Computed values

crystal	space group	case	method	remark	result
triclinic Ti<sub>9</sub>Mg<sub>3</sub>O<sub>20</sub>	P1	-	r2SCAN+U shifted to the HSE06 gap	-	calculated E<sub>onset</sub> − E<sub>g</sub> 0.11 eV; direct absorption onset at α = 10 μm⁻¹ 1.11 eV; direct-transition absorption coefficient α(589 nm) 4.4 per μm; theoretical maximum power conversion efficiency of a 0.5 μm thick solar cell from direct absorption 24.8 %
orthorhombic NbCs<sub>3</sub>Te<sub>2</sub>S<sub>2</sub>	Fmm2	-	r2SCAN+rVV10	-	modulus of rigidity 4.9 GPa; elastic modulus 13.2 GPa; Poisson ratio 0.35; mass per unit volume 3.98 g/cm³; K 14.4 GPa; universal anisotropy 7.2
RbSrH2F	P4/mmm	on the lattice of RbCaH2F	DFT-HSE06	-	min. optical phonon freq. at Γ (imag. as negative) -155.4 cm-1
V7W	R-3m	-	DFT-r2SCAN	the magnetic order is undecided	maximum local magnetic moment 0.63 μB; saturation magnetization 0.00 T; magnitude of the spin polarisation of the Fermi-level density of states 0.00 %; energetic preference for ferromagnetism over the lowest-lying alternative ordering -4 meV per magnetic atom
NdB3O6	C2/c	interstitial H	r2SCAN with HSE06 band edges	4f levels left out	(+/−) defect level above the top of the valence band 3.58 eV; (+/−) defect level below the bottom of the conduction band 3.80 eV
CsRbK4O2Cl2	P4/m	-	optB88-vdW	-	V/N 28.4 Å^3/atom
monoclinic Rh<sub>6</sub>NiCr<sub>2</sub>	C2/m	-	DFT-r2SCAN	-	ρλ product along the least favorable axis 9.35 ×10⁻¹⁶ Ω m²; degree of spin polarization of the current 57 %
TaFeP	Pnma	-	PBEsol+SOC	-	electrical resistivity at 300 K 52.0 uOhm cm